First-principles data

MnP-type zirconium monotelluride was studied in r²SCAN, where its conventional cell volume (8 atoms) equals 198.3 Å³.
Within GGA-PBEsol, InZr₄AgC₂ [P-6m2, No. 187] is found to have a cell volume V (Z = 1) of 138.8 Å³ and a volume per atom of 17.35 Å³.
Within r²SCAN, Rh₄SrP₃ [P4/mmm, No. 123] is found to have a cell volume V (8 atoms) of 133.3 Å³.
Within SevenNet-0+D3(BJ) (machine-learned potential), monoclinic Y2O3 [C2/m] is found to have a unit cell volume (30 atoms) of 415.5 Å³ and a volume per atom of 13.85 Å³.
Within r²SCAN, Sc2TaPd9 [P4/mmm] is found to have a cell volume of 186.0 Å³ and a number of formula units Z of 1.
Within GGA-PBEsol, RhZnSi₂ [P4/nmm, No. 129] is found to have a unit-cell volume of 114.6 Å³ and a number of atoms in the cell of 8.
SnPbCu₇ [P4/nmm, No. 129] was studied in r²SCAN, where its unit-cell volume (Z = 2) equals 279.9 Å³ and its volume per atom equals 15.55 Å³.
Pb₂HfGeO₈ [Pmmm, No. 47] was studied in r2SCAN+rVV10, where its cell volume (12 atoms) equals 149.0 Å³.
Within r2SCAN+D3(BJ), barium diiodide [I4/mmm, No. 139] is found to have a volume of the conventional unit cell of 282.2 Å³ and a number of atoms in the cell of 6.
Within r²SCAN, Au₃RuLa₄ [P4/mmm, No. 123] is found to have a cell volume of 205.6 Å³ and a number of formula units Z of 1.
Within GGA-PBEsol, Ga3AlBN5 [R3m] is found to have a unit cell volume (hexagonal axes) of 303.1 Å³ and a number of formula units Z of 3.
Within GGA-PBEsol, NiAgSrAs₂ [I-4m2, No. 119] is found to have a unit cell volume of 191.4 Å³ and a number of formula units Z of 2.
Within r²SCAN, Zn₃ZrHfSc [I4/mmm, No. 139] is found to have a cell volume V of 434.6 Å³ and a number of formula units Z of 4.
BiCsOBr₂ [P4/mmm, No. 123] was studied in rev-vdW-DF2, where its conventional cell volume (Z = 1) equals 157.3 Å³.
Sc₄YN₅ [I4/m, No. 87] was studied in SevenNet-0 (machine-learned potential), where its unit cell volume (Z = 2) equals 243.9 Å³.
Within HSE, Rb2NaMnF6 [I4/mmm] is found to have a volume of the unit cell (Z = 2) of 309.8 Å³ and a volume per atom of 15.49 Å³.
calcite-type magnesium carbonate was studied in r2SCAN+rVV10, where its volume of the conventional unit cell (hexagonal axes, 30 atoms) equals 275.1 Å³.
Hf3Ta2Ge3 [P63/mcm] was studied in r²SCAN, where its volume of the unit cell (16 atoms) equals 288.0 Å³.
Within PBEsol+D3(BJ), Si3P4 [Fd-3m] is found to have a unit cell volume (Z = 8) of 919.1 Å³.
Within r2SCAN+rVV10, TiNa₂O₃ [C2/c, No. 15] is found to have a unit cell volume of 314.2 Å³ and a number of formula units Z of 4.
Within r²SCAN, Pd₂Lu₃La [P4/mmm, No. 123] is found to have a cell volume of 147.5 Å³ and a number of formula units Z of 1.
Within r2SCAN+rVV10, Ru₂SO₆ [P1, No. 1] is found to have a cell volume V of 874.8 Å³ and a number of formula units Z of 8.
monoclinic digallium trisulfide was studied in r²SCAN, where its cell volume V equals 439.4 Å³ and its number of atoms in the cell equals 20.
Within GGA-PBEsol, LiTa₂ [P2₁/m, No. 11] is found to have a conventional cell volume of 104.3 Å³ and a number of formula units Z of 2.